DFT results

a search for hops corrected in HSE06 (with a learned potential, which alone relaxed some or all structures) run on Ca2Zr3O8 [No. 12], ion: Ca, by: vacancy, directions: 1 finished: Ca vacancy migration barrier along the lowest-energy path (HSE06) = 1.22 eV
DFT (r2SCAN) run on Ta4Ni5Sn5 [No. 82] finished: energy above the ground-state hull = 0.0 meV/atom, atomisation energy per atom = 5.34 eV per atom, ρ_calc = 10.32 g/cm^3, energy of formation including the spin-orbit interaction = -0.239 eV per atom
r2SCAN+rVV10 run on trigonal SnSe2 (0001) on top of rhombohedral RbYS2 (11-20) finished: W_sep = 0.33 J/m2, closest atomic contact across the interface = 3.18 Å, interface dipole Δ = 0.88 eV
DFT (r2SCAN) run on V8Mn [No. 139] finished: real part ε_1 of the complex permittivity for 633 nm light = 1.0, imaginary part of the relative permittivity at 633 nm = 27
r2SCAN+rVV10 run on C10H8N6O4Tl2 [No. 14] finished: average net Bader charge per Tl atom = 0.85 e, average net Bader charge per C atom = 0.76 e, average net Bader charge per O atom = -0.96 e, average net Bader charge per N atom = -1.01 e, average net Bader charge per H atom = 0.07 e
r2SCAN+rVV10 run on Rb4La3CeSe8 [No. 166], at T = 300 K finished: cutoff frequency for 50% of the phonon heat transport in 100 nm grains = 56 1/cm, cutoff frequency for 90% of the phonon heat transport in 100 nm grains = 110 1/cm
hybrid DFT (HSE06) run on Heusler HfPd2Sn [No. 225], +1.6% biaxial strain parallel to (001), zero out-of-plane strain finished: frequency of the lowest Γ-point optical mode (negative values denote imaginary frequencies) = 82.59 1/cm
r2SCAN+U run on CrRhSnO6 [P42nm] finished: tin electric field gradient (V_zz) = 7.24 ×10²¹ V/m², η_Q(Sn) = 0.09
DFT (r2SCAN) run on FeCo2Ge2 (100) surface [No. 51], top layer Co (out of FeCo), then CoGe2 finished: work function Φ = 4.27 eV
EAM (force field) run on Ti4CuNi [No. 123] (remark: doubtful: it relaxed to a cell whose proportions differ from the given one's by over 8%) finished: elastic stiffness constant C44 = 78.98 GPa, Poisson's ratio (Voigt–Reuss–Hill average) = 0.353, longitudinal wave speed c_L in a polycrystal = 5.413 km s⁻¹, transverse sound velocity v_t of the polycrystalline aggregate = 2.577 km s⁻¹, Debye characteristic temperature from elastic data = 345.9 K
DFT (r2SCAN) run on Pd6SnBi2 [No. 107] finished: resistivity–mean free path product along the worst axis = 34.9 ×10⁻¹⁶ Ω m²
hybrid DFT (HSE06) run on glassy GeO2, S dopant on an O site, site-averaged (remark: this method missed its lab check; a learned potential made the glass) finished: vertical trap level above the valence band edge for q = +1 → 0 = 2.48 eV, vertical defect level below E_c, charge state +1 to 0 = 2.75 eV, vertical trap level above the valence band edge for q = 0 → +1 = 0.11 eV, vertical defect level below E_c, charge state 0 to +1 = 5.11 eV, vertical trap level above the valence band edge for q = -1 → 0 = 3.72 eV, vertical defect level below E_c, charge state -1 to 0 = 1.50 eV
DFT (r2SCAN) run on NaIn [No. 227] finished: d_NN(Na–In) = 3.17 Å, Na–Na nearest-neighbor distance = 3.17 Å
DFT (r2SCAN) run on ScRuRhSb [No. 216] finished: log-log slope of magnetic moment versus volume = 1.07, inverse volume compressibility = 179 GPa
r2SCAN+U run on CoIn2GeO6 [No. 146] finished: second-order elastic constant C15 = 3.3 GPa
r2SCAN + spin-orbit coupling run on thortveitite-type Ca2As2O7 [No. 12], holes finished: peak relaxation-time-normalized power factor at 300 K = 16 ×10¹⁰ W/(m K² s), peak relaxation-time-normalized power factor at 600 K = 23 ×10¹⁰ W/(m K² s), peak relaxation-time-normalized power factor at 900 K = 23 ×10¹⁰ W/(m K² s)
CCSD(T) embedded in RPA+ run on RbBr, neutral Br vacancy defect, rock-salt, q = 0, unpaired electrons: 1 (remark: this method missed its lab check) finished: defect formation energy (reference: ½ Br2, isolated molecule) = 4.67 eV
DFT (r2SCAN) run on RuP3O9 [No. 15] finished: second-order elastic constant C46 = 15.1 GPa
DFT (r2SCAN) run on La4Rh4O11 [No. 6] finished: net magnetic moment μ = 0.00 Bohr magnetons per atom
hybrid DFT (HSE06) run on La2AgP2O [No. 12], N dopant on an O site finished: (−/0) thermodynamic transition level above the valence band edge = 0.01 eV, (−/0) thermodynamic transition level below the conduction band edge = 0.56 eV
DFT-PBEsol run on LiCo2IO6 [No. 146] finished: ΔH_f = -1.02 eV per atom
hybrid DFT (HSE06) run on EuIrSn2 [No. 63] finished: density of states N(E) averaged over approximately E_F ± 0.2 eV = 0.312 states/eV per atom, spin polarisation in the vicinity of the Fermi level = -1.18 %, maximum spin magnetic moment on a single atom = 6.932 μB
DFT (r2SCAN) run on amorphous La2Hf2O7, Ge on Hf's site, mean over sites (remark: the same calculation in HSE06 failed its lab check; a learned potential made the glass) finished: (0/+) thermodynamic transition level above the valence band edge = 0.14 eV, (−/0) thermodynamic transition level above the valence band edge = 3.45 eV, (2−/−) thermodynamic transition level above the valence band edge = 2.02 eV, (2−/0) thermodynamic transition level above the valence band edge = 2.74 eV
DFT (r2SCAN) run on Fe2Co4AlGaC2 [No. 139] (remark: doubtful: the cell and its end members may not have kept one structure) finished: alloy formation enthalpy from the P4/mmm parent compounds FeCo2AlC and FeCo2GaC = 1.261 meV/atom
DFT (r2SCAN) run on LaMgSn2 [No. 123] finished: resistivity–mean free path product along the worst axis = 15.3 ×10⁻¹⁶ Ω m²
DFT (r2SCAN) run on half-Heusler YPdBi [F-43m], at 600 K finished: cutoff frequency for 50% of the phonon heat transport in 100 nm grains = 58 1/cm, cutoff frequency for 90% of the phonon heat transport in 100 nm grains = 91 1/cm
DFT (r2SCAN) run on AgAlS2 (100) surface [No. 33], film thickness 6.6 Å finished: E_vac − E_VBM = 5.80 eV
v2-sregTM run on MgSc2Ir (110) surface [No. 225], film thickness 4.7 Å finished: work function Φ = 3.72 eV
r2SCAN+rVV10 run on rock-salt NdTe (100) on top of cubic ScB12 (111) finished: closest atomic contact across the interface = 2.52 Å, contact potential = -2.87 eV
DFT (r2SCAN) run on BaSr3In3 [No. 166] finished: n(Ba 5p) per atom summed over filled states = 5.9, occupied Ba 5p band centre relative to E_F = -13.87 eV, n(In 5s) per atom summed over filled states = 1.7, occupied In 5s band centre relative to E_F = -4.97 eV, n(In 5p) per atom summed over filled states = 2.9, occupied In 5p band centre relative to E_F = -0.87 eV
hybrid DFT (HSE06) run on K2PdBr4 [No. 123] finished: electronic dielectric constant = 2.98, RI = 1.73, birefringence Δn = 0.216, sub-gap reflectivity R = 0.071, clamped-ion polarisability = 21.6 Å³ per formula unit
DFT (r2SCAN) run on CaAg6Sn2 [No. 123] finished: incompressibility = 70 GPa